DFT results

With r2SCAN+rVV10, we obtain for triclinic C12H11N3O7 (space group P-1) a valence-band separation Ev1 − Ev2 of 0.05 eV. With r2SCAN+U+rVV10, we obtain for monoclinic TiCl3 (space group C2/c) (calculated at 300 K) a median group velocity of heat-carrying phonons along the direction of lowest thermal conductivity of 1.5 km/s and a median phonon lifetime (heat-carrying modes, minimum-κ direction) of 9.0 ps. Calculations on rhombohedral MgVBr6 (space group R-3) with PBEsol+DMFT yield a largest screened d-shell local moment in the paramagnetic phase of 1.214 μB, a largest instantaneous d-electron local moment of 1.885 μB and a quasi-particle mass in units of the bare band mass of 2.418. Calculations on monoclinic Sn2Cl3F (space group C2/m) with DFT-HSE06 yield a computed single-layer band gap of 3.55 eV. Calculations on a Cl_S center in tetragonal Ba3TiS5 (space group I4/mcm) (4c site at fractional coordinates (0, 0, 0), growth optimized for forming this defect) with r2SCAN+rVV10 with HSE06 band edges yield a formation energy (charge +1, Fermi level at VBM) of -1.73 eV and a formation energy (charge 0, Fermi level at VBM) of 0.38 eV. With r2SCAN with spin–orbit coupling, we obtain for n-type conduction in orthorhombic LiGe2N3 (space group Cmc2_1) a Seebeck coefficient S at T = 600 K and doping concentration 1e+18 cm⁻³ of -436 uV/K, a Seebeck coefficient S at T = 600 K and doping concentration 1e+19 cm⁻³ of -243 uV/K and a Seebeck coefficient S at T = 600 K and doping concentration 1e+20 cm⁻³ of -88 uV/K. With DFT-r2SCAN, we obtain for orthorhombic HoRuGe (space group Pnma) a Ru-site Vzz of 6.25 ×10²¹ V/m², an asymmetry parameter of the electric field gradient at Ru of 0.20, an unsigned quadrupole coupling constant (QCC) of Ru of 69.6 MHz, a highest nuclear quadrupole resonance frequency of ruthenium of 20.7 MHz, a Ge-site Vzz of 5.81 ×10²¹ V/m² and an asymmetry parameter of the electric field gradient at Ge of 0.16. Calculations on orthorhombic BiInS3 (space group Pnma) (calculated at 300 K) with r2SCAN+rVV10 yield a lattice thermal conductivity along the a axis of 1.2 W/m-K, a b-axis lattice thermal conductivity of 2.5 W/m-K and a lattice thermal conductivity along [001] of 0.96 W/m-K. Calculations on orthorhombic ScMn2GeC (space group Cmcm) with DFT-r2SCAN yield a formation enthalpy of -0.36 eV atom⁻¹. With r2SCAN+rVV10, we obtain for Cs2Na2P2Se6 (space group C2/m) an average electron effective mass of 0.53 m_0. Calculations on MgYSn2 (space group P4/mmm) (+1.5% shear strain between [001] and [110]) with DFT-HSE06 yield a lowest q = 0 optical phonon frequency ν_opt (minus sign if imaginary) of 84.91 cm⁻¹. With DFT-r2SCAN, we obtain for tetragonal LaPd2Zn9 (space group I4_1/amd) a volume per atom of 16.0 Å³/atom. With optB88-vdW, we obtain for NaCaP (space group P-62m) a volume per atom of 22.7 Å³/atom. Calculations on Pt(001) in contact with BeAl2O4(100) (olivine type) with r2SCAN+rVV10 (remark: this method failed a lab check: a work of adhesion's change between two substrates) yield an ideal work of separation (W_sep) of 1.83 J/m^2, an adhesion work (no more than twice the surface energy of the metal) of 1.83 J/m^2 and an equilibrium wetting angle θeq of 106 deg. With HSE06 with spin–orbit coupling, we obtain for positive charge carriers (holes) in tetragonal Ag2InAlSe4 (space group I-4) a Seebeck coefficient S at T = 300 K and doping concentration 1e+18 cm⁻³ of 510 uV/K, a Seebeck coefficient S at T = 300 K and doping concentration 1e+19 cm⁻³ of 318 uV/K, a Seebeck coefficient S at T = 300 K and doping concentration 1e+20 cm⁻³ of 162 uV/K and a Seebeck coefficient S at T = 300 K and doping concentration 1e+21 cm⁻³ of 73 uV/K. Calculations on Ba3Ga4Al4 (space group Immm) with DFT-r2SCAN yield an E_hull of 38 meV atom⁻¹, a cohesive energy of 3.30 eV atom⁻¹ and a crystal density of 4.58 g/cc. With DFT-r2SCAN, we obtain for C15b ZrNi5 (partner: MgO(001), face: (1 1 0)) a r2SCAN-calculated adhesion work W_adh at the interface with MgO(001) of 1.04 J/m^2 and a Wad/W_coh on MgO(001) (r2SCAN) of 0.22. Calculations on the tetragonal BaIr2B2 (101) surface (space group I4/mmm) (3.7 Å thick layer) with DFT-r2SCAN yield a γ_surf of 1.48 J/m^2. Calculations on orthorhombic SrAg2BSe4 (space group I222) with DFT-r2SCAN yield a B-site Vzz of 0.21 ×10²¹ V/m², an asymmetry parameter of the electric field gradient at B of 0.46, an unsigned quadrupole coupling constant (QCC) of B of 0.206 MHz, a highest nuclear quadrupole resonance frequency of boron of 0.107 MHz, a Se-site Vzz of -26.1 ×10²¹ V/m² and an asymmetry parameter of the electric field gradient at Se of 0.18. Calculations on monoclinic BiSn3S6 (space group P2_1/m) with r2SCAN+rVV10 yield a bulk modulus B0 of 34 GPa. Calculations on rhombohedral Co2PtAl4 (space group R3m) (50% unlike-species pairs, R3m ordering) with DFT-r2SCAN yield a density of electronic states g(E) within roughly 0.4 eV on either side of the Fermi level of 0.443 states/eV per atom and an E − E(R-3m order, 100% unlike pairs) of -66.74 meV atom⁻¹. With DFT-r2SCAN, we obtain for tetragonal Ba2AgGa7 (space group P-4m2) an ωp of 4.22 eV, an RMS Fermi velocity of 6.75 ×10⁵ m/s, a λ × ρ0 of 19.8 ×10⁻¹⁶ Ω m², a minimum plasma frequency of 2.90 eV, a plasma frequency along the direction where it is highest of 4.75 eV and an electrical resistivity times electron mean free path (ρ·λ) for transport along the best axis of 15.9 ×10⁻¹⁶ Ω m². Calculations on the (110) surface of Ti5Pt4Pd (space group P4/mmm) (7.9 Å film) with DFT-r2SCAN yield a mean nearest-neighbour distance of 2.650 Å, a film thickness t from the outermost nuclear positions of 6.372 Å and a shortest interatomic distance of 2.578 Å. With r2SCAN+SOC, we obtain for orthorhombic W2Ru (space group Cmcm) a computed bandgap of 0.00 eV.